Simulation summary

| Crystal | Symmetry | Method | Result |
|---|---|---|---|
| Sc2S2Se | R-3m, rhombohedral | LDA | cell volume (hexagonal axes) 314.3 Å³; number of formula units Z 3 |
| rhombohedral Ba2BiSbO6 | - | r²SCAN | cell volume V (hexagonal axes, Z = 3) 471.5 Å³; volume per atom 15.72 Å³ |
| Ag4In3Sn3 | P3m1 | PBEsol | unit cell volume (10 atoms) 229.9 Å³ |
| Li15CuNi4(PO4)8 | P1, triclinic | r2SCAN+U | conventional cell volume (60 atoms) 649.2 Å³; volume per atom 10.82 Å³ |
| Sc2As2STe5 | R3m, rhombohedral | r2SCAN+rVV10 | volume of the unit cell (hexagonal axes) 819.6 Å³; number of formula units Z 3 |
| Cs2BaSnTe4 | I-4, tetragonal | r2SCAN+rVV10 | cell volume V 799.5 Å³; number of atoms in the cell 16; volume per atom 49.97 Å³ |
| PtAgCuAl | F-43m | MS2 | unit cell volume 230.0 Å³; number of formula units Z 4 |
| CaMgRh4B4 | F222, orthorhombic | r²SCAN | unit cell volume 556.8 Å³; number of formula units Z 4 |
| AcSbOSe2 | P4/nmm, tetragonal | SevenNet-l3i5+D3(BJ) (machine-learned potential) | volume of the conventional unit cell 233.7 Å³; number of formula units Z 2 |
| Cd2Mg2SSe3 | Amm2, orthorhombic | CAM-B3LYP | unit-cell volume 426.7 Å³; number of atoms in the cell 16; volume per atom 26.67 Å³ |
| Zr7W6O30 | P3, trigonal | BLYP | cell volume V (Z = 1) 631.6 Å³; volume per atom 14.69 Å³ |
| Li8ZrO6 | R-3, rhombohedral | PBEsol | conventional cell volume (hexagonal axes) 397.8 Å³; number of formula units Z 3 |
| rock-salt CdSe | - | PET-MAD-S 1.6 (machine-learned potential) | volume of the conventional unit cell (Z = 4) 183.4 Å³; volume per atom 22.92 Å³ |
| Zr2AgAl | P4/mmm, tetragonal | WC | cell volume (4 atoms) 75.36 Å³ |
| GaAlP2 | F-43m, cubic | GFN1-xTB (tight binding) | cell volume 1402 Å³; number of formula units Z 16; volume per atom 21.91 Å³ |
| ordered Cd0.25Mg0.75S | Pmm2, orthorhombic | r²SCAN | volume of the conventional unit cell 186.5 Å³; number of atoms in the cell 8 |
| ThPo | Pm-3m | r2SCAN+rVV10 | volume of the conventional unit cell (Z = 1) 60.76 Å³ |
| AgHf2Se4 | P2/m, monoclinic | r2SCAN+rVV10 | volume of the unit cell (Z = 11) 1856 Å³ |
| Ti4VCN4 | Immm, orthorhombic | MACE-MPA-0 (machine-learned potential) | volume of the unit cell (Z = 2) 188.6 Å³ |
| SiGe | I-4m2, tetragonal | r²SCAN | volume of the unit cell 67.72 Å³; number of formula units Z 2; volume per atom 16.93 Å³ |
| Mn2TlSbTe | I4mm, tetragonal | HSE06 | conventional cell volume 304.8 Å³; number of formula units Z 2 |
| Y6ScBN8 | P2/m, monoclinic | r²SCAN | unit cell volume (16 atoms) 214.0 Å³; volume per atom 13.37 Å³ |
| C24H24N4O4Si | P-1, triclinic | r2SCAN+rVV10 | unit cell volume 536.4 Å³; number of atoms in the cell 57 |
| Rb3KCu2Sb2 | Pm | BEEF-vdW | volume of the unit cell 301.5 Å³; number of formula units Z 1; volume per atom 37.69 Å³ |